ordered Rb1.5K0.5O (#12) was studied in DFT-r2SCAN, where its r²SCAN bandgap excluding SOC equals 1.98 eV.
Within DFT-r2SCAN, α-tungsten trioxide (#130) is found to have a r²SCAN bandgap excluding SOC of 1.53 eV. When WO3 (monoclinic, P21/c) is measured, the band gap is 2.8 eV.